Simulation summary

r2SCAN+DMFT at 600 K with a fixed double counting, paramagnetic gives Fe₃Sn₄ (space group C2/m) a paramagnet's gap by DMFT of 0.0 eV, a largest instantaneous local moment along one axis by DMFT of 2.19 μB and a lasting local moment by DMFT of 1.47 μB.
r2SCAN meta-GGA predicts that NpPu₃S₄ (space group Pm3̄m) has a site moments (Np) of 3.72 μB and a site moments (Pu) of 5.04 μB.
r2SCAN+rVV10 gives Sn(101) (I4₁/amd)/HfSi(001) (Pnma), fit 2 a work of separation of 1.82 J/m², a shortest distance across of 2.67 Å and a contact potential of 0.635 eV.
r2SCAN meta-GGA predicts that InPd₇Sn₂ (space group I4/mmm) has a mean interband ε2 from 800 to 2500 nm of 30.